KPaI₆ (C2/m) / r2SCAN+rVV10 / E_exf (unrelaxed layer): 11.0 meV Å⁻² / repeat distance per layer in the bulk: 6.19 Å / shortest interlayer contact distance d_min: 4.12 Å